First-principles data

Ni₂ScSb₂ in P4/nmm | r2SCAN meta-GGA | conventional cell volume: 187.1 Å³ | number of formula units Z: 2 | volume per atom: 18.71 Å³
AlF3 in Im-3 | r2SCAN meta-GGA | conventional cell volume (32 atoms): 352.6 Å³ | volume per atom: 11.02 Å³
Ti₂SrBaO₆ in P4/mmm | DFT (PBE) | conventional cell volume: 126.8 Å³ | number of atoms in the cell: 10 | volume per atom: 12.68 Å³
CdHgS2 in P3m1 | RPBE | conventional cell volume: 107.7 Å³ | number of formula units Z: 1
Sc₂Y₂BN₅ in R3m | PET-OMat-S (machine-learned potential) | conventional cell volume (hexagonal axes, 30 atoms): 346.5 Å³ | volume per atom: 11.55 Å³
Te₈Se in C2 | DFT (PBEsol) | conventional cell volume: 559.1 Å³ | number of formula units Z: 2 | volume per atom: 31.06 Å³
Cu₄PtSr in P6̄m2 | HSE06 hybrid DFT | conventional cell volume: 100.7 Å³ | number of atoms in the cell: 6
CaGeCl₄ in P4/nmm | rev-vdW-DF2 | conventional cell volume: 287.9 Å³ | number of atoms in the cell: 12
montroydite (HgO) in Pnma | r2SCAN meta-GGA | conventional cell volume (8 atoms): 133.9 Å³ | volume per atom: 16.74 Å³
HfSiO4 in I-4m2 | SevenNet-l3i5 (machine-learned potential) | conventional cell volume (12 atoms): 138.3 Å³ | volume per atom: 11.53 Å³
akimotoite (MgSiO₃) | rev-vdW-DF2 | conventional cell volume (hexagonal axes, 30 atoms): 267.4 Å³ | volume per atom: 8.912 Å³
Cu₆CaO₈ in Fm3̄m | HSE06 hybrid DFT | conventional cell volume (Z = 4): 775.8 Å³ | volume per atom: 12.93 Å³